DFT results

According to r²SCAN+U shifted to the HSE06 gap, CoInTeO6 in P312 has a refractive index at long wavelengths of 2.09, an electronic permittivity of 4.37, a refractive index at 589 nm of 2.15, a birefringence at long wavelengths of 0.125, a birefringence at 589 nm of 0.142 and a Abbe number of 24.
According to r²SCAN+rVV10, C14H12N2O10Zn in P21/c has a nearest neighbours (H–O) of 0.98 Å, a nearest neighbours (H–C) of 1.08 Å, a nearest neighbours (C–O) of 1.24 Å, a nearest neighbours (N–C) of 1.33 Å, a nearest neighbours (C–C) of 1.38 Å and a nearest neighbours (N–Zn) of 2.05 Å.
According to PBEsol, Sr2YNbO6 in P21/c (remark: of the electrons alone, at long wavelengths) has a refractive index of 2.16 and a birefringence of 0.0126.
According to r2SCAN, LaIr5P2 in Immm has a unscreened plasma energy of free electrons of 3.63 eV, a least unscreened plasma energy over polarisations of 2.68 eV, a lowest plasmon of 16.01 eV, a sunlight absorbed by an opaque piece of 46 %, a daylight through a 10 nm film of 19 % and a width of hyperbolic range of 0.00 eV.
According to r²SCAN+rVV10, Si0.358C0.42N0.222:H glass (19 at.% H, 2.584 g/cc) (remark: a learned potential made the glass; this method failed its lab check; its conductivities tend to be low) has a Allen-Feldman thermal conductivity at 300 K of 1.21 W/(m K) and a thermal diffusivity at 300 K of 0.597 mm²/s.
At the DD-RSH-CAM+SOC level, LiSc2TaO6 in R3 (biaxial ε∥ = +2.25%, (0001) plane) shows a calculated smallest direct gap of 7.393 eV.
According to r2SCAN, Ba2CaSn2 in C2/m has a nearest neighbours (Sn–Sn) of 2.99 Å, a nearest neighbours (Ca–Sn) of 3.22 Å and a nearest neighbours (Ba–Sn) of 3.59 Å.
According to PET-OMat-S (machine-learned potential), MgZn5S4Se2 in P3m1 has a volume of 21.8 Å³ per atom.